Calculations on Mg2SCl2 (R-3m) with rev-vdW-DF2 yield a unit cell volume (hexagonal axes) of 307.4 Å³, a number of formula units Z of 3 and a volume per atom of 20.49 Å³.
Calculations on cubic tungsten triselenide (Im3̄, No. 204) with r2SCAN meta-GGA yield a unit cell volume (32 atoms) of 716.2 Å³.
Calculations on rhombohedral Ba₂AgIO₆ (R3̄, No. 148) with HSEsol yield a unit cell volume (hexagonal axes) of 443.1 Å³ and a number of atoms in the cell of 30.
Calculations on orthorhombic GeSiO₄ (Imm2, No. 44) with DFT (PBEsol) yield a unit cell volume of 452.9 Å³ and a number of formula units Z of 4.
With optB88-vdW, we obtain for C5As4 (R3c) a unit cell volume (hexagonal axes) of 1227 Å³, a number of formula units Z of 6 and a volume per atom of 22.72 Å³.
With r2SCAN meta-GGA, we obtain for Ni8Al2Sn (C2/m) a unit cell volume of 257.0 Å³ and a number of formula units Z of 2.
Calculations on hexagonal Sb₂Te (P3̄m1, No. 164) with DFT (PBE) yield a unit cell volume (Z = 3) of 295.1 Å³ and a volume per atom of 32.79 Å³.
With vdW-DF3-opt2, we obtain for orthorhombic gold difluoride (Cmce, No. 64) a unit cell volume (Z = 4) of 187.2 Å³ and a volume per atom of 15.60 Å³.